DFT results

NiGa<sub>2</sub>Se<sub>4</sub> in I4/m
functional: r2SCAN+rVV10
volume of the conventional unit cell (14 atoms): 317.5 Å³

ordered Al<sub>0.75</sub>Ga<sub>0.25</sub>Sb in P-43m
functional: PBE+D3
volume of the conventional unit cell: 238.7 Å³
number of atoms in the cell: 8